Q: What does HISS give for the (100) surface of SnO2 (tin(IV) oxide) (No. 62) (9.2 Å film)?
A: The CBM depth below vacuum is 5.99 eV.
Experimentally, SnO2 (P42/mnm) has a surface electron affinity of 5 eV.